Simulation summary

Np2H2BrCl3 in Pm by r2SCAN+rVV10 → minimum Np–H interatomic distance 2.25 angstrom, minimum H–Cl interatomic distance 2.83 angstrom, minimum Np–Cl interatomic distance 2.83 angstrom, minimum H–Br interatomic distance 2.96 angstrom
hexagonal Sr3AlN3 in P63/m, hexagonal by r2SCAN → G-modulus 38 GPa, E 94 GPa
Sb2S3 in C2/m by r2SCAN+rVV10 and r2SCAN → Fröhlich coupling constant α for electrons 1.19, binding energy of the electron polaron 30 meV, m*_pol (electron) 0.36 m0, Fröhlich polaron coupling constant for holes 2.44, stabilisation energy of the hole polaron 61 meV, polaron-renormalised hole mass 2.0 m0
Ba2Y3Si2O8F5 in Pba2, at 600 K by r2SCAN → κ_ph ∥ a 1.2 W/mK, lattice thermal conductivity along the b axis 1.2 W/mK, lattice thermal conductivity along the c axis 0.93 W/mK
trigonal Mn6CN2 in P-31m, trigonal by r2SCAN → log-log slope of magnetic moment versus volume 1.24, bulk modulus 90.9 GPa
rhombohedral Ba3GdLuS6 in R-3c, rhombohedral by r2SCAN+rVV10 → energy above the convex hull 0.0 meV/atom, cohesive energy per atom 5.57 eV atom⁻¹, crystallographic density D_x 5.21 g/cm^3
trigonal CsSb(PO4)2 in P-3, trigonal, N_O center, site 6g at 0.06 0.35 0.37, in the growth that favours it most by r2SCAN with HSE06 band edges → formation energy E_f of the defect with charge +1 for a Fermi level at the top of the valence band 3.14 eV, formation energy E_f of the defect with charge 0 for a Fermi level at the top of the valence band 3.72 eV, formation energy E_f of the defect with charge -1 for a Fermi level at the top of the valence band 6.31 eV
tetragonal LaPd8Cu4 in I4/mmm, tetragonal by r2SCAN → crystallographic density D_x 10.44 g/cm^3, E_hull (compound itself excluded from the hull) -2 meV/atom, cohesive energy per atom 4.37 eV atom⁻¹, density of states at the Fermi energy 0.37 per eV per atom
orthorhombic TaPtS5 in Cmcm, orthorhombic by r2SCAN+rVV10 → electric field gradient (EFG) V_zz at tantalum nuclei 6.74 ×10²¹ V/m², η_Q(Ta) 0.17, Ta quadrupolar coupling constant C_Q (absolute value) 517 MHz, highest pure quadrupole resonance frequency of tantalum 110 MHz
Sr2Co(SeO3)3 in P-1 by HSE06 → calculated lowest direct bandgap 4.63 eV
monoclinic Ba2B5O9(OH) in P21/c, monoclinic by r2SCAN → electric field gradient (EFG) V_zz at hydrogen nuclei 4.47 ×10²¹ V/m², η_Q(H) 0.04, H quadrupolar coupling constant C_Q (absolute value) 0.309 MHz, highest pure quadrupole resonance frequency of hydrogen 0.235 MHz
cubic Sc4CO3 in Pm-3m, cubic by r2SCAN → G-modulus 140 GPa, E 337 GPa, Poisson ratio 0.20, crystallographic density D_x 4.37 g/cm^3, bulk modulus 189 GPa, universal anisotropy index (5G_V/G_R + K_V/K_R − 6) 0.05
monoclinic K3TlY2O6 in C2/m, monoclinic by r2SCAN shifted to the HSE06 gap → E_onset (direct absorption, α = 1/μm) 3.63 eV, calculated offset of the absorption onset above the band gap 0.19 eV, E_onset (direct absorption, α = 10/μm) 3.95 eV, α_direct at λ = 589 nm 0.00 per μm, limiting efficiency of a 0.5-micrometre-thick solar cell based on the direct absorption spectrum 0.8 %
tetragonal Mg5Ga3 in I4/mcm, tetragonal by r2SCAN → width of the photon-energy range with indefinite permittivity 0.00 eV, C* value in CIELAB colour space 2, lightness index L* 92, red–green coordinate a* 0.00, b* (yellowness/blueness) 2, lowest plasma energy ħω_p over all polarisations 5.23 eV
Rh(001)/β-gallia-type Ga2O3(010) interface by r2SCAN+rVV10 with HSE06 band edges → barrier height Φ_Bn 1.25 eV
monoclinic Fe4CoIr in C2/m, monoclinic by r2SCAN → plasma energy 5.50 eV, rms electron group velocity at E_F 5.45 ×10⁵ m/s, ρλ 10.9 ×10⁻¹⁶ Ω m², min. plasma freq. 5.42 eV, max. plasma freq. 5.62 eV, ρ_0λ along the best axis 10.2 ×10⁻¹⁶ Ω m²
cubic NbTa2 in Fd-3m, cubic by PET-MAD-S 1.6 (machine-learned potential) → volume per atom 18.9 A^3/atom
rhombohedral ordered Mg0.8Zn0.2O in R-3m, rhombohedral by PBEsol → θ_D from elastic constants 784.1 K
trigonal Ca2NiMnO6 in P312, trigonal by r2SCAN+U and HSE06 → peak electromechanical coupling k² of the shear thickness mode 0.3 %, maximum effective transverse piezoelectric stress constant of a clamped thin film 0.22 C/m2, highest piezoelectric harvester figure of merit 0.69 GPa
hexagonal NaBa3Ir2O9 in P63/mmc, hexagonal by r2SCAN → compression modulus 91 GPa
Na4SnO3 in Cc, (010) surface by r2SCAN → surface energy per unit area 0.55 J/m2
monoclinic Sr2CAs2BrI in Cm, monoclinic by evGW@r2SCAN → calculated lowest direct bandgap 3.000 eV
amorphous Si54Al33Ca13 oxide by r2SCAN+rVV10 (remark: a learned potential made the glass; the cells have voids) → dielectric constant (electronic part) 2.37, static relative permittivity 6.19
CaGa2Al2 in I4/mmm by r2SCAN → dω_max/dP 5.4 cm-1/GPa, Grüneisen parameter γ_i of the highest-wavenumber mode 1.18, lowest mode Grüneisen parameter γ_i, excluding modes below 50 cm-1 1.18, bulk modulus (K) 66 GPa